With DFT (r2SCAN), we obtain for thallium bismuth sulfide [#166] a unit cell volume (hexagonal axes, Z = 3) of 327.7 Å³. Calculations on Ni2Si [Cmc21] with DFT (r2SCAN) yield a cell volume V (Z = 12) of 385.2 Å³ and a volume per atom of 10.70 Å³. Calculations on LaNi4In6 [I-42m] with DFT (PBEsol) yield a conventional cell volume (Z = 2) of 421.2 Å³. With vdW-DF3-opt2, we obtain for Ga1 S4 W1 [#12] a unit cell volume (24 atoms) of 447.6 Å³ and a volume per atom of 18.65 Å³.